Computed values

monoclinic Ba2 I1 O2 S1 Sb1 (P2_1/m, no. 11) was studied in r2SCAN+rVV10 shifted to the HSE06 gap, where its E_onset (direct absorption, α = 1/μm) equals 3.89 eV, its computed E_onset − Eg equals 0.40 eV, its E_onset (direct absorption, α = 10/μm) equals 4.35 eV, its absorption coefficient at 589 nm from direct transitions equals 0.00 per μm and its theoretical maximum power conversion efficiency of a 0.5 μm thick solar cell from direct absorption equals 0.2 %.
Rb3CaMg2F9 (P-3m1) was studied in r2SCAN shifted to the HSE06 gap, where its E_onset (direct absorption, α = 1/μm) equals 9.56 eV, its computed E_onset − Eg equals 0.21 eV, its E_onset (direct absorption, α = 10/μm) equals 10.19 eV, its absorption coefficient at 589 nm from direct transitions equals 0.00 per μm and its theoretical maximum power conversion efficiency of a 0.5 μm thick solar cell from direct absorption equals 0.0 %.
triclinic Br10 C12 O1 (P-1, no. 2) was studied in r2SCAN+rVV10 shifted to the HSE06 gap, where its E_onset (direct absorption, α = 1/μm) equals 3.85 eV, its computed E_onset − Eg equals 0.41 eV, its E_onset (direct absorption, α = 10/μm) equals 4.47 eV, its absorption coefficient at 589 nm from direct transitions equals 0.00 per μm and its theoretical maximum power conversion efficiency of a 0.5 μm thick solar cell from direct absorption equals 0.3 %.
monoclinic Mg1 O5 Sr1 U1 (C2/c, no. 15) was studied in r2SCAN shifted to the HSE06 gap, where its E_onset (direct absorption, α = 1/μm) equals 4.47 eV, its computed E_onset − Eg equals 0.42 eV, its E_onset (direct absorption, α = 10/μm) equals 4.93 eV, its absorption coefficient at 589 nm from direct transitions equals 0.00 per μm and its theoretical maximum power conversion efficiency of a 0.5 μm thick solar cell from direct absorption equals 0.0 %.
Within r2SCAN+rVV10 shifted to the HSE06 gap, TlAgGa2Cl8 (R-3) is found to have an E_onset (direct absorption, α = 1/μm) of 5.29 eV, a computed E_onset − Eg of 0.44 eV, an E_onset (direct absorption, α = 10/μm) of 5.73 eV, an absorption coefficient at 589 nm from direct transitions of 0.00 per μm and a theoretical maximum power conversion efficiency of a 0.5 μm thick solar cell from direct absorption of 0.0 %.
Within r2SCAN shifted to the HSE06 gap, Na3MoO4F (Pnma) is found to have an E_onset (direct absorption, α = 1/μm) of 6.23 eV, a computed E_onset − Eg of 0.02 eV, an E_onset (direct absorption, α = 10/μm) of 6.25 eV, an absorption coefficient at 589 nm from direct transitions of 0.00 per μm and a theoretical maximum power conversion efficiency of a 0.5 μm thick solar cell from direct absorption of 0.0 %.
Within r2SCAN+rVV10 shifted to the HSE06 gap, monoclinic C16H16N2O5S (P2_1, no. 4) is found to have an E_onset (direct absorption, α = 1/μm) of 4.25 eV, a computed E_onset − Eg of 0.30 eV, an E_onset (direct absorption, α = 10/μm) of 4.27 eV, an absorption coefficient at 589 nm from direct transitions of 0.00 per μm and a theoretical maximum power conversion efficiency of a 0.5 μm thick solar cell from direct absorption of 0.0 %.
monoclinic C13H5F5O2 (P2_1, no. 4) was studied in r2SCAN+rVV10 shifted to the HSE06 gap, where its E_onset (direct absorption, α = 1/μm) equals 2.84 eV, its computed E_onset − Eg equals 0.00 eV, its E_onset (direct absorption, α = 10/μm) equals 2.84 eV and its absorption coefficient at 589 nm from direct transitions equals 0.00 per μm.